Computed values

Formula & Symmetry & System & Functional & Remark & Result \\
\hline
SnCdCuAgSe4 & No. 82 & Sb-for-Sn substitution, at the defect's most favorable μ limit & r2SCAN+rVV10 with HSE06 band edges & - & defect formation energy at the valence band maximum (q = +1) 0.31 eV; defect formation energy at the valence band maximum (q = 0) 0.76 eV; defect formation energy at the valence band maximum (q = -1) 1.55 eV \\
ScLu3O6 & No. 148 & O vacancy defect, 18f position, fractional coordinates 0.03, 0.21, 0.4, synthesis conditions most favouring the defect & r2SCAN with HSE06 band edges & - & defect formation energy at the valence band maximum (q = -4) 24.72 eV \\
Cs3YP2O8 & No. 4 & Tm-for-Y substitution, 2a (0.16, 0.15, 0.66), allowed μi giving the lowest defect ΔHf & r2SCAN with HSE06 band edges & - & defect formation energy at the valence band maximum (q = 0) -0.01 eV \\
chalcopyrite CdSiP2 & - & O-for-P substitution, at the defect's most favorable μ limit & r2SCAN with HSE06 band edges & further charges may be stable & defect formation energy at the valence band maximum (q = +1) 0.98 eV; defect formation energy at the valence band maximum (q = 0) 2.67 eV; defect formation energy at the valence band maximum (q = -1) 4.25 eV \\
Y2BaTe4 & No. 62 & Y self-interstitial, at the defect's most favorable μ limit & r2SCAN+rVV10 with HSE06 band edges & - & defect formation energy at the valence band maximum (q = +3) -1.41 eV; defect formation energy at the valence band maximum (q = +1) 0.61 eV \\
InTm2Na3Se6 & No. 12 & N-for-Se substitution, 4i, frac. coords. 0.25 0 0.73, growth conditions minimizing the defect's E_form & r2SCAN+rVV10 with HSE06 band edges & - & defect formation energy at the valence band maximum (q = +1) 2.78 eV; defect formation energy at the valence band maximum (q = 0) 2.98 eV; defect formation energy at the valence band maximum (q = -1) 3.42 eV \\
HgMg3O4 & No. 65 & Cl-for-O substitution, 4i site, fractional coordinates 0, 0.24, 0, in equilibrium with the competing phases the host would decompose into & r2SCAN with HSE06 band edges & - & defect formation energy at the valence band maximum (q = +1) 1.70 eV; defect formation energy at the valence band maximum (q = 0) 3.84 eV \\
GaYBa2Te5 & No. 36 & Tm-for-Y substitution, at the defect's most favorable μ limit & r2SCAN+rVV10 with HSE06 band edges & - & defect formation energy at the valence band maximum (q = +2) 0.78 eV; defect formation energy at the valence band maximum (q = 0) 0.07 eV \\
SrTe3O8 & No. 84 & C-for-O substitution, 8k position, fractional coordinates 0.19, 0.59, 0.19, growth optimized for forming this defect & r2SCAN with HSE06 band edges & further charges may be stable & defect formation energy at the valence band maximum (q = +2) 2.53 eV; defect formation energy at the valence band maximum (q = +1) 4.73 eV; defect formation energy at the valence band maximum (q = 0) 6.94 eV \\
Hf2N2S & No. 164 & S-on-N antisite, at the defect's most favorable μ limit & r2SCAN with HSE06 band edges & - & defect formation energy at the valence band maximum (q = +1) 0.72 eV; defect formation energy at the valence band maximum (q = 0) 2.47 eV \\
zincite (ZnO) & - & P-for-Zn substitution, at the defect's most favorable μ limit & r2SCAN with HSE06 band edges & further charges may be stable & defect formation energy at the valence band maximum (q = +3) -5.17 eV \\
Ca4Bi2O & I4/mmm & C on Bi's site, in the growth that favours it most & r2SCAN+rVV10 with HSE06 band edges & - & defect formation energy at the valence band maximum (q = 0) 3.00 eV; defect formation energy at the valence band maximum (q = -1) 3.01 eV \\
Bi4Au3Y3 & No. 220 & H interstitial defect, at the defect's most favorable μ limit & r2SCAN+rVV10 with HSE06 band edges & - & defect formation energy at the valence band maximum (q = +1) 1.13 eV; defect formation energy at the valence band maximum (q = 0) 1.78 eV; defect formation energy at the valence band maximum (q = -1) 2.44 eV \\
rock-salt BaS & Fm-3m & P on S's site, in the growth that favours it most & r2SCAN+rVV10 with HSE06 band edges & further charges may be stable & defect formation energy at the valence band maximum (q = +3) -1.20 eV; defect formation energy at the valence band maximum (q = +2) 0.58 eV; defect formation energy at the valence band maximum (q = +1) 0.44 eV; defect formation energy at the valence band maximum (q = 0) 1.17 eV; defect formation energy at the valence band maximum (q = -1) 2.86 eV \\
scheelite WCaO4 & - & F-for-O substitution, at the defect's most favorable μ limit & r2SCAN with HSE06 band edges & further charges may be stable & defect formation energy at the valence band maximum (q = +1) -2.44 eV; defect formation energy at the valence band maximum (q = 0) 1.70 eV \\
chalcopyrite CuInS2 & I-42d & In on S's site, in the growth that favours it most & r2SCAN with HSE06 band edges & - & defect formation energy at the valence band maximum (q = +1) 1.05 eV; defect formation energy at the valence band maximum (q = 0) 2.10 eV; defect formation energy at the valence band maximum (q = -1) 3.53 eV \\
stannite-type InZn2CuS4 & - & N-for-S substitution, at the defect's most favorable μ limit & r2SCAN with HSE06 band edges & further charges may be stable & defect formation energy at the valence band maximum (q = 0) 2.84 eV; defect formation energy at the valence band maximum (q = -1) 3.43 eV \\
InSiTe3 & No. 12 & N-for-Te substitution, 8j site at (0.24, 0.17, 0.74), most favorable growth conditions for the defect & r2SCAN+rVV10 with HSE06 band edges & - & defect formation energy at the valence band maximum (q = +1) 2.89 eV; defect formation energy at the valence band maximum (q = -1) 4.20 eV \\
AuSeO3 & No. 2 & Cl-for-O substitution, 2i site, fractional coordinates 0.39, 0.06, 0.82, in equilibrium with the competing phases the host would decompose into & r2SCAN+rVV10 with HSE06 band edges & further charges may be stable & defect formation energy at the valence band maximum (q = +1) 0.97 eV; defect formation energy at the valence band maximum (q = -1) 4.40 eV \\
B4C & Cm & F on C's site, site 2a at 0.82 0 0.7, in the growth that favours it most & r2SCAN with HSE06 band edges & further charges may be stable & defect formation energy at the valence band maximum (q = +3) 2.83 eV; defect formation energy at the valence band maximum (q = +2) 3.10 eV; defect formation energy at the valence band maximum (q = +1) 2.97 eV; defect formation energy at the valence band maximum (q = 0) 4.83 eV; defect formation energy at the valence band maximum (q = -1) 6.65 eV \\
Ge7Si9 & No. 6 & B-for-Ge substitution, 1b (0.38 0.5 1.0), allowed μi giving the lowest defect E_form & r2SCAN with HSE06 band edges & - & defect formation energy at the valence band maximum (q = 0) 1.10 eV; defect formation energy at the valence band maximum (q = -1) 1.12 eV \\
AgZn2AlS4 & I-42m & Mg on Al's site, in the growth that favours it most & r2SCAN with HSE06 band edges & - & defect formation energy at the valence band maximum (q = +1) 1.23 eV; defect formation energy at the valence band maximum (q = 0) 1.36 eV; defect formation energy at the valence band maximum (q = -1) 1.81 eV \\
BaAs2O6 & No. 15 & Si-for-As substitution, 4e (0, 0.53, 0.25), under optimal growth conditions for forming this defect & r2SCAN with HSE06 band edges & further charges may be stable & defect formation energy at the valence band maximum (q = +1) 2.78 eV; defect formation energy at the valence band maximum (q = 0) 2.25 eV; defect formation energy at the valence band maximum (q = -1) 3.73 eV \\
NbLiO2 & No. 160 & O vacancy defect, 3a (0, 0, 0.59), allowed μi giving the lowest defect ΔHf & r2SCAN with HSE06 band edges & - & defect formation energy at the valence band maximum (q = 0) 1.07 eV; defect formation energy at the valence band maximum (q = -1) 2.72 eV; defect formation energy at the valence band maximum (q = -2) 4.84 eV \\